Calculated properties

compound  symmetry  theory  remark  energy relative to the composition-weighted average of Te3As4 and Te3P4 in their R-3m forms [meV per atom]
As7PTe6  Pm, monoclinic  r2SCAN+D3(BJ)  doubtful: it includes the strain energy of another functional's geometry  -0.329